## tetragonal Ba4SnP in P4/mmm
DFT (r2SCAN) results
principal component of the electric field gradient at the phosphorus site: 0.17 ×10²¹ V/m²
asymmetry parameter of the electric field gradient at P: 0.00